First-principles data

PET-OMat-S (machine-learned potential) gives Zn2Fe2Ge in P-3m1 a unit-cell volume of 74.10 Å³, a number of formula units Z of 1 and a volume per atom of 14.82 Å³.
DFT (PBEsol) gives NbMn4Mg in F-43m a volume of the conventional unit cell of 302.5 Å³ and a number of atoms in the cell of 24.
PET-OMat-S (machine-learned potential) gives zinc-blende GaN a unit cell volume (Z = 4) of 94.06 Å³.
EAM (force field) predicts that AlFeCo2 in P4/mmm has a unit-cell volume (Z = 1) of 48.86 Å³ and a volume per atom of 12.22 Å³.
DFT (PBEsol) predicts that SnSi5 in P3m1 has a unit-cell volume (6 atoms) of 133.2 Å³.
r2SCAN+rVV10 predicts that C6H10F6N2Si in P2/c has a unit cell volume of 450.0 Å³ and a number of atoms in the cell of 50.
EAM (force field) predicts that WCu7 in Fm-3m has a unit cell volume of 392.6 Å³ and a number of formula units Z of 4.
DFT (PBEsol) predicts that Ti2CSn MAX phase in P63/mmc has a cell volume V of 116.3 Å³ and a number of atoms in the cell of 8.